{"compound": "orthorhombic Ru₃NiAl₄", "space_group": "Pmmm", "method": "MACE-MPA-0 (machine-learned potential)", "unit cell volume (Z = 1) [Å³]": 105.8, "volume per atom [Å³]": 13.23}
{"compound": "monoclinic La₄Al₂O₉", "space_group": "P2₁/c", "method": "HSE", "volume of the conventional unit cell (60 atoms) [Å³]": 944.4, "volume per atom [Å³]": 15.74}
{"compound": "tetragonal Li₂CaZrF₈", "space_group": "I-4", "method": "HSEsol", "volume of the unit cell (Z = 2) [Å³]": 268.8}
{"compound": "rhombohedral BaPdH₂", "space_group": "R-3m", "method": "r²SCAN", "volume of the unit cell (hexagonal axes) [Å³]": 239.9, "number of atoms in the cell": 12}
{"compound": "SrSbS2Cl", "space_group": "Pnma", "method": "r²SCAN", "conventional cell volume [Å³]": 537.4, "number of atoms in the cell": 20}
{"compound": "triclinic ordered Hf₀.₇₅Zr₀.₂₅O₂", "space_group": "P1", "method": "SevenNet-l3i5 (machine-learned potential)", "cell volume [Å³]": 141.9, "number of atoms in the cell": 12, "volume per atom [Å³]": 11.83}
{"compound": "hexagonal AuFeP", "space_group": "P-62m", "method": "PET-OMat-S (machine-learned potential)", "cell volume V (9 atoms) [Å³]": 136.8}
{"compound": "cubic NaPb₃", "space_group": "Pm-3m", "method": "GGA-PBEsol", "volume of the conventional unit cell (Z = 1) [Å³]": 114.2}
{"compound": "hexagonal ZrAgCu", "space_group": "P-6m2", "method": "LDA", "unit cell volume [Å³]": 47.46, "number of atoms in the cell": 3}
{"compound": "trigonal Rb₃Na₂GaF₉", "space_group": "P-3m1", "method": "r²SCAN", "cell volume [Å³]": 228.9, "number of formula units Z": 1, "volume per atom [Å³]": 15.26}
{"compound": "rocksalt ScP", "method": "HSE", "unit cell volume [Å³]": 149.5, "number of formula units Z": 4}
{"compound": "rock-salt PbTe", "space_group": "Fm-3m", "method": "GFN1-xTB (tight binding)", "volume of the unit cell [Å³]": 241.6, "number of atoms in the cell": 8}
{"compound": "orthorhombic MgCdZnTe₃", "space_group": "Imm2", "method": "optPBE-vdW", "conventional cell volume [Å³]": 404.0, "number of formula units Z": 2, "volume per atom [Å³]": 33.67}
{"compound": "GaAlS3", "space_group": "Cc", "method": "GGA-PBEsol", "cell volume V (Z = 4) [Å³]": 425.3}
{"compound": "orthorhombic La₃Ga₂P", "space_group": "Cmmm", "method": "SCAN", "unit cell volume [Å³]": 342.5, "number of formula units Z": 2}
{"compound": "B2 KI", "method": "r2SCAN+rVV10", "volume of the unit cell [Å³]": 76.14, "number of atoms in the cell": 2}
{"compound": "CaCoFeF6", "space_group": "P42nm", "method": "r2SCAN+U", "unit-cell volume (18 atoms) [Å³]": 237.1, "volume per atom [Å³]": 13.17}
{"compound": "rhombohedral In₂Ga₂NSb₃", "space_group": "R3m", "method": "revPBE", "cell volume V (hexagonal axes, Z = 3) [Å³]": 695.3}
{"compound": "cubic Cu₃PTe₄", "space_group": "P-43m", "method": "PET-MAD-S 1.6 (machine-learned potential)", "unit-cell volume [Å³]": 206.5, "number of atoms in the cell": 8, "volume per atom [Å³]": 25.81}
{"compound": "CsRbH2", "space_group": "P4/mmm", "method": "WC", "conventional cell volume [Å³]": 115.1, "number of formula units Z": 1}
{"compound": "NaH2N", "space_group": "P-421m", "method": "PBEsol+D3(BJ)", "cell volume (Z = 2) [Å³]": 69.21}
{"compound": "tetragonal CsKMnF₄", "space_group": "P4/mmm", "method": "PBE+U", "volume of the unit cell [Å³]": 268.5, "number of atoms in the cell": 14}
{"compound": "orthorhombic CuCl₂", "space_group": "Pbca", "method": "r²SCAN", "unit cell volume (Z = 4) [Å³]": 267.6}
{"compound": "TaTi3C4", "space_group": "P-43m", "method": "r2SCAN+SOC", "cell volume [Å³]": 106.6, "number of formula units Z": 1}
{"compound": "orthorhombic B₂O₃", "space_group": "P2₁2₁2₁", "method": "r²SCAN", "unit cell volume (Z = 4) [Å³]": 143.4, "volume per atom [Å³]": 7.170}
{"compound": "Ga4Se3S2", "space_group": "C2/m", "method": "r²SCAN", "volume of the unit cell [Å³]": 364.9, "number of atoms in the cell": 18}
{"compound": "HfHgSe2", "space_group": "R-3m", "method": "r²SCAN", "cell volume (hexagonal axes) [Å³]": 374.5, "number of atoms in the cell": 12}
{"compound": "monoclinic Ca₄La₃YZn₄", "space_group": "Cm", "method": "r²SCAN", "cell volume V [Å³]": 721.6, "number of formula units Z": 2}
{"compound": "hexagonal Os", "space_group": "P6₃/mmc", "method": "GGA-PBE", "unit cell volume [Å³]": 28.39, "number of atoms in the cell": 2, "volume per atom [Å³]": 14.20}
{"compound": "cubic Y₁₆Rh₁₅Sn", "space_group": "Fm-3m", "method": "r²SCAN", "unit cell volume (128 atoms) [Å³]": 2606}
{"compound": "cubic K₈SnBi₄", "space_group": "Fd-3m", "method": "r2SCAN+rVV10", "cell volume V [Å³]": 4497, "number of atoms in the cell": 104}
{"compound": "SbB3As4", "space_group": "P-4m2", "method": "GFN1-xTB (tight binding)", "conventional cell volume (8 atoms) [Å³]": 125.6, "volume per atom [Å³]": 15.70}